According to r²SCAN, intermetallic La2PtZn5 (space group Cmcm) has a spectral width of the hyperbolic regime of 0.00 eV and an average interband contribution to Im(ε) in the 800–2500 nm range of 57.